Calculated properties

r2SCAN+rVV10 gives BaB<sub>2</sub>C<sub>5</sub> (Amm2) a cell volume V (Z = 4) of 425.9 Å³.
SevenNet-0 (machine-learned potential) gives MoInO<sub>4</sub> (P2<sub>1</sub>/c) a volume of the unit cell (Z = 2) of 151.3 Å³.
PET-OMat-S (machine-learned potential) predicts that CrCoNi<sub>3</sub> (Cm) has a conventional cell volume (10 atoms) of 108.2 Å³.
r2SCAN meta-GGA gives Mg2Pb2P3As (C2) a cell volume of 434.1 Å³ and a number of atoms in the cell of 16.
PET-MAD-S 1.6+D3(BJ) (machine-learned potential) predicts that SrSF<sub>6</sub> (C2) has a unit cell volume of 230.0 Å³ and a number of formula units Z of 2.
r2SCAN+rVV10 predicts that AlSbTe<sub>3</sub> (P2<sub>1</sub>/m) has a conventional cell volume (Z = 2) of 354.7 Å³.
r2SCAN meta-GGA predicts that A15 V3Pt (Pm-3n) has a cell volume (Z = 2) of 110.2 Å³.
DFT (PBEsol) predicts that MgNbSb (P4/nmm) has a unit cell volume of 125.8 Å³ and a number of atoms in the cell of 6.
DFT (PBEsol) predicts that SrLa2Se2F4 (I4/mmm) has a volume of the conventional unit cell of 334.4 Å³ and a number of atoms in the cell of 18.
r2SCAN+rVV10 gives NiSO<sub>3</sub>·5H<sub>2</sub>O (P1) a unit cell volume of 161.8 Å³ and a number of atoms in the cell of 20.
PET-OMat-S (machine-learned potential) gives Ti<sub>2</sub>FePtNi<sub>4</sub>Pd<sub>4</sub> (P1) a volume of the unit cell (12 atoms) of 162.8 Å³ and a volume per atom of 13.57 Å³.
r2SCAN meta-GGA predicts that SrPdCd<sub>2</sub> (Cmcm) has a volume of the unit cell (16 atoms) of 385.0 Å³.
PET-MAD-S 1.6 (machine-learned potential) predicts that Cd7HgSe8 (P3m1) has a unit-cell volume (16 atoms) of 463.4 Å³.
r2SCAN meta-GGA gives Zr<sub>4</sub>C<sub>3</sub> (Pm-3m) a volume of the conventional unit cell (7 atoms) of 103.5 Å³ and a volume per atom of 14.78 Å³.
DFT (PBEsol) gives TiCo5 (Cm) a unit cell volume of 131.2 Å³ and a number of atoms in the cell of 12.
MACE-MPA-0 (machine-learned potential) gives cubic perovskite BaSiO3 (Pm-3m) a unit-cell volume (Z = 1) of 56.80 Å³.
GFN1-xTB (tight binding) predicts that W (Im-3m) has a cell volume V of 34.18 Å³ and a number of atoms in the cell of 2.
r2SCAN meta-GGA predicts that SrPdIn (Pbcm) has a unit cell volume of 307.8 Å³, a number of formula units Z of 4 and a volume per atom of 25.65 Å³.
MS0 gives Ag<sub>2</sub>PbCl<sub>4</sub> (C2/m) a unit cell volume (Z = 2) of 394.9 Å³.
PET-OMat-S (machine-learned potential) gives ordered SnS<sub>1.5</sub>Se<sub>0.5</sub> (Imm2) a unit cell volume of 603.5 Å³ and a number of atoms in the cell of 24.
HSE06 hybrid DFT predicts that ZnGa2Se4 (Fd-3m) has a volume of the conventional unit cell of 1227 Å³ and a number of formula units Z of 8.
DFT-LDA gives L12 NdPt<sub>3</sub> a unit cell volume (Z = 1) of 69.24 Å³.
HISS predicts that MgPtZn (Pm) has a unit cell volume (Z = 2) of 92.41 Å³ and a volume per atom of 15.40 Å³.
r2SCAN meta-GGA predicts that Na<sub>3</sub>V<sub>6</sub>N<sub>11</sub> (P4bm) has a unit cell volume (Z = 2) of 555.7 Å³.
MACE-MPA-0 (machine-learned potential) predicts that Sc<sub>3</sub>SiO (P4/mbm) has a unit cell volume (10 atoms) of 162.8 Å³.
DFT (PBE) gives TaTiN<sub>2</sub> (P-6) a unit-cell volume of 133.2 Å³ and a number of atoms in the cell of 12.
SG4 gives VIrCo (P6<sub>3</sub>/mmc) a unit-cell volume of 73.06 Å³ and a number of formula units Z of 2.
r2SCAN meta-GGA predicts that Au<sub>7</sub>In<sub>3</sub> (P-3c1) has a unit cell volume of 1151 Å³ and a number of formula units Z of 6.
r2SCAN meta-GGA gives bcc Cr (remark: doubtful) a unit-cell volume (2 atoms) of 22.43 Å³.
r2SCAN meta-GGA gives Ra2Cu(PO4)2 (C2/m) a unit cell volume of 441.7 Å³ and a number of formula units Z of 2.
r2SCAN meta-GGA predicts that Fr<sub>2</sub>CuAgTiTe<sub>4</sub> (C222) has a conventional cell volume (18 atoms) of 643.3 Å³ and a volume per atom of 35.74 Å³.
r2SCAN meta-GGA gives Pb3HgSe2Te2 (Amm2) a conventional cell volume of 516.9 Å³ and a number of atoms in the cell of 16.